Calculated properties

| Crystal | Space group | Theory | Result |
|---|---|---|---|
| Ti2Mn2C3 | C2/m, no. 12 | DFT (r2SCAN) | 3d orbital population per Ti atom (occupied states) 2.8; Ti 3d-band center vs. E_F (occupied states) -3.34 eV; 3d orbital population per Mn atom (occupied states) 5.6; Mn 3d-band center vs. E_F (occupied states) -3.19 eV; 2p orbital population per C atom (occupied states) 3.4; C 2p-band center vs. E_F (occupied states) -4.13 eV |
| Ba2SiO2S2 | P2_1/m, no. 11 | DFT (r2SCAN) | 3p orbital population per S atom (occupied states) 5.1; barycentre of the filled part of the S 3p band referenced to the valence band edge E_v -1.42 eV |
| Lu2NS | P63/mmc | DFT (r2SCAN) | 5d orbital population per Lu atom (occupied states) 1.7; Lu 5d-band center vs. E_F (occupied states) -3.89 eV; 4f orbital population per Lu atom (occupied states) 14; Lu 4f-band center vs. E_F (occupied states) -5.26 eV; 2p orbital population per N atom (occupied states) 4.1; N 2p-band center vs. E_F (occupied states) -4.46 eV |
| Ba(SeH)F | Amm2 | DFT (r2SCAN) | 2p orbital population per F atom (occupied states) 5.8; barycentre of the filled part of the F 2p band referenced to the valence band edge E_v -3.76 eV |
| C4H11B10ClNO3Re | P1, no. 1 | r²SCAN+rVV10 | 3p orbital population per Cl atom (occupied states) 5.3; barycentre of the filled part of the Cl 3p band referenced to the valence band edge E_v -1.89 eV |
| Zr10CrSb5 | I422, no. 97 | DFT (r2SCAN) | 5p orbital population per Sb atom (occupied states) 3.6; Sb 5p-band center vs. E_F (occupied states) -3.73 eV |
| SrCaCuS3 | Cmcm | DFT (r2SCAN) | 3d orbital population per Cu atom (occupied states) 9.6; Cu 3d-band center vs. E_F (occupied states) -2.47 eV; 3p orbital population per S atom (occupied states) 5.2; S 3p-band center vs. E_F (occupied states) -2.17 eV |
| Pd5Pb3 | C2/c, no. 15 | DFT (r2SCAN) | 4d orbital population per Pd atom (occupied states) 9.4; Pd 4d-band center vs. E_F (occupied states) -2.92 eV; 6s orbital population per Pb atom (occupied states) 1.6; Pb 6s-band center vs. E_F (occupied states) -8.99 eV; 6p orbital population per Pb atom (occupied states) 2.4; Pb 6p-band center vs. E_F (occupied states) -3.43 eV |